BaIn6Br8 in P-3 by r2SCAN+rVV10 → avg. Bader charge (Ba) 1.56 e, avg. Bader charge (In) 0.69 e, avg. Bader charge (Br) -0.71 e